[r2SCAN] zinc-blende BN, missing N atom neighboring an O dopant on a N site (remark: O_N–v_N can rearrange into a lower defect; at or just beyond a band edge in HSE06): (2+/3+) triple donor level above the valence band = -0.55 eV
[HSE06] alpha-GaN, missing N atom neighboring a C dopant on a Ga site (remark: C_Ga–v_N can rearrange into a lower defect; at or just beyond a band edge in HSE06): (-/0) acceptor level above the valence band = 3.22 eV, (-/0) acceptor level below the conduction band = -0.02 eV
[HSE06] anti-Ruddlesden-Popper Ca4Sb2O, native Ca interstitial (remark: further charges may be stable): (+/2+) double donor level above the valence band = 1.51 eV, (+/2+) double donor level below the conduction band = 0.03 eV, (0/+) donor level above the valence band = 1.54 eV, (0/+) donor level below the conduction band = 0.00 eV
[HSE06] glassy Hf18.18N18.18O45.45Si18.18, Cu at an interstitial site, mean of the individual site values (remark: this method failed its lab check in oxides; a learned potential made the glass): (+/2+) double donor level above the valence band = 1.01 eV, (+/2+) double donor level below the conduction band = 3.37 eV, (0/+) donor level above the valence band = 3.37 eV, (0/+) donor level below the conduction band = 1.02 eV, (-/0) acceptor level above the valence band = 3.17 eV, (-/0) acceptor level below the conduction band = 1.22 eV
[HSE06] Ca2ZnN2 in I4/mmm, Ca on Zn's site: (0/+) donor level above the valence band = 0.11 eV, (0/+) donor level below the conduction band = 1.53 eV
[r²SCAN with HSE06 band edges] AgZn2GaO4 in I-42m, Ag on Zn's site: (-/0) acceptor level above the valence band = 1.27 eV, (-/0) acceptor level below the conduction band = 0.37 eV
[r²SCAN with HSE06 band edges] zinc-blende BP in F-43m, C on P's site: (-/0) acceptor level above the valence band = 0.10 eV, (-/0) acceptor level below the conduction band = 1.86 eV
[r²SCAN with HSE06 band edges] chalcopyrite CuBSe2, B-on-Se antisite (remark: further charges may be stable): (-/+) transition level above the valence band = 0.17 eV, (-/+) transition level below the conduction band = 2.22 eV, (2-/-) double acceptor level above the valence band = 1.68 eV, (2-/-) double acceptor level below the conduction band = 0.71 eV, (3-/2-) triple acceptor level above the valence band = 1.78 eV, (3-/2-) triple acceptor level below the conduction band = 0.61 eV
[HSE06] RbBSe3 in P21/c, no. 14, P dopant on a Se site, site multiplicity 4, Wyckoff letter e, coordinates 0.44 0.68 0.68: (0/+) donor level above the valence band = 0.68 eV, (0/+) donor level below the conduction band = 1.82 eV, (-/0) acceptor level above the valence band = 0.94 eV, (-/0) acceptor level below the conduction band = 1.56 eV
[HSE06] alpha-Al2O3, missing Al atom neighboring a Ca dopant on an Al site (remark: Ca_Al–v_Al(-4) may not be converged; Ca_Al–v_Al can rearrange into a lower defect): (4-/3-) transition level above the valence band = 2.74 eV, (4-/3-) transition level below the conduction band = 5.36 eV
[r²SCAN with HSE06 band edges] geikielite (MgTiO3) in R-3, no. 148, missing Ti atom: (3+/4+) transition level above the valence band = 0.70 eV, (3+/4+) transition level below the conduction band = 4.61 eV, (0/+) donor level above the valence band = 1.83 eV, (0/+) donor level below the conduction band = 3.48 eV, (3-/0) transition level above the valence band = 2.41 eV, (3-/0) transition level below the conduction band = 2.90 eV
[r²SCAN with HSE06 band edges] Ba2LaAg5S6 in C2/m, no. 12, N dopant on a S site, Wyckoff 4i, at 0.13 0 0.45 in direct coordinates (remark: further charges may be stable): (-/+) transition level above the valence band = 0.38 eV, (-/+) transition level below the conduction band = 1.87 eV
[HSE06] BaSrMgSi2O7 in P21, no. 4, N dopant on an O site, position 2a, x/a = 0.35, y/b = 0.33, z/c = 0.74: (0/+) donor level above the valence band = 0.85 eV, (0/+) donor level below the conduction band = 5.45 eV, (-/0) acceptor level above the valence band = 2.48 eV, (-/0) acceptor level below the conduction band = 3.82 eV
[r²SCAN with HSE06 band edges] Mg2CdZnO4 in I-42m, no. 121, missing O atom (remark: further charges may be stable): (+/2+) double donor level above the valence band = 1.53 eV, (+/2+) double donor level below the conduction band = 1.45 eV, (0/+) donor level above the valence band = 1.74 eV, (0/+) donor level below the conduction band = 1.25 eV
[PBE0] HfZrO4 in Pc, no. 7, Ta dopant on a Hf site neighboring a La dopant on a Hf site, ordered mixed crystal: (0/+) donor level above the valence band = 0.98 eV, (-/0) acceptor level above the valence band = 5.22 eV, (2-/-) double acceptor level above the valence band = 5.56 eV
[r2SCAN] zinc-blende InP in F-43m, P on In's site: (+/2+) double donor level above the valence band = 0.70 eV, (0/+) donor level above the valence band = 0.84 eV
[DD-RSH-CAM] MgZn2(AsO4)2 in P21/c, no. 14, missing O atom, site multiplicity 4, Wyckoff letter e, coordinates 0.28 0.64 0.46 (remark: further charges may be stable): (0/2+) transition level above the valence band = 4.06 eV, (0/2+) transition level below the conduction band = 3.34 eV
[r²SCAN+rVV10 with HSE06 band edges] C15H10CdO6 in P2/c, C vacancy, site 4g at 0.24 0.37 0.13: (0/+) donor level above the valence band = 0.03 eV, (0/+) donor level below the conduction band = 3.28 eV
[r²SCAN with HSE06 band edges] AgInW2O8 in P2/c, no. 13, missing Ag atom (remark: further charges may be stable): (-/0) acceptor level above the valence band = 0.74 eV, (-/0) acceptor level below the conduction band = 2.78 eV
[r²SCAN+rVV10 with HSE06 band edges] B3 MgTe, Li dopant on a Mg site (remark: further charges may be stable): (-/0) acceptor level above the valence band = 0.90 eV, (-/0) acceptor level below the conduction band = 2.43 eV
[HSE06] YSc3O6 in Ia-3, no. 206, missing Y atom: (2+/3+) triple donor level above the valence band = 0.57 eV, (2+/3+) triple donor level below the conduction band = 4.86 eV, (+/2+) double donor level above the valence band = 0.83 eV, (+/2+) double donor level below the conduction band = 4.60 eV, (0/+) donor level above the valence band = 1.31 eV, (0/+) donor level below the conduction band = 4.12 eV
[r2SCAN] glassy Al25O62.5Si12.5, C dopant on an O site, mean of the individual site values (remark: the same calculation in HSE06 failed its lab check; a learned potential made the glass): (-/2+) transition level above the valence band = 1.89 eV
[r²SCAN with HSE06 band edges] Y4Si2O7S3 in I41/amd, no. 141, S-on-O antisite, site multiplicity 8, Wyckoff letter e, coordinates 0 0.25 0.15: (2-/0) transition level above the valence band = 3.35 eV, (2-/0) transition level below the conduction band = 0.18 eV
[HSE06] monoclinic HfO2, Mg dopant on a Hf site neighboring a Mg dopant on a Hf site (remark: the host may rearrange around Mg_Hf–Mg_Hf(0); the host may rearrange around Mg_Hf–Mg_Hf(-1)): (-/0) acceptor level above the valence band = 1.20 eV, (-/0) acceptor level below the conduction band = 4.49 eV
[HSE06] wurtzite-derived Zn3WN4, Mn dopant on a Zn site, Wyckoff 4b, (x, y, z) = (0.25, 0.33, 0.5): (+/2+) double donor level above the valence band = 0.15 eV, (+/2+) double donor level below the conduction band = 3.69 eV, (0/+) donor level above the valence band = 0.59 eV, (0/+) donor level below the conduction band = 3.26 eV
[r²SCAN+rVV10 with HSE06 band edges] Ga2GeTe in I-42d, no. 122, native Ge interstitial (remark: further charges may be stable): (0/2+) transition level above the valence band = 0.53 eV, (0/2+) transition level below the conduction band = 0.60 eV, (2-/0) transition level above the valence band = 0.82 eV, (2-/0) transition level below the conduction band = 0.31 eV
[DD-RSH-CAM] BiSnSbO6 in P-31c, N on O's site (remark: further charges may be stable): (-/0) acceptor level above the valence band = 1.93 eV, (-/0) acceptor level below the conduction band = 2.28 eV
[r²SCAN with HSE06 band edges] W2O3(PO4)2 in Pnma, no. 62, Ta dopant on a W site, multiplicity 4, Wyckoff letter c, fractional position 0.2, 0.25, 0.6: (+/2+) double donor level above the valence band = 1.11 eV, (+/2+) double donor level below the conduction band = 2.85 eV, (0/+) donor level above the valence band = 1.20 eV, (0/+) donor level below the conduction band = 2.76 eV, (-/0) acceptor level above the valence band = 1.70 eV, (-/0) acceptor level below the conduction band = 2.26 eV
[r²SCAN+rVV10 with HSE06 band edges] Ba2SeS in R-3m, no. 166, N dopant on a Se site: (0/+) donor level above the valence band = 0.86 eV, (0/+) donor level below the conduction band = 2.04 eV, (-/0) acceptor level above the valence band = 1.81 eV, (-/0) acceptor level below the conduction band = 1.10 eV
[r2SCAN] glassy O66.67Zr33.33, Ba dopant on a Zr site, mean of the individual site values (remark: the same calculation in HSE06 failed its lab check; a learned potential made the glass): (-/0) acceptor level above the valence band = 1.07 eV, (2-/-) double acceptor level above the valence band = 0.78 eV, (2-/0) transition level above the valence band = 0.92 eV
[r²SCAN with HSE06 band edges] BaPd(SO4)2 in C2/m, no. 12, N dopant on an O site, 8j, frac. coords. 0.0 0.26 0.31: (-/0) acceptor level above the valence band = 2.51 eV, (-/0) acceptor level below the conduction band = 0.82 eV
[DD-RSH-CAM] Mg2GeO4 in Imma, no. 74, missing O atom, Wyckoff 8i, at 0.22 0.25 0.0 in direct coordinates: (2-/-) double acceptor level above the valence band = 6.84 eV, (2-/-) double acceptor level below the conduction band = 0.07 eV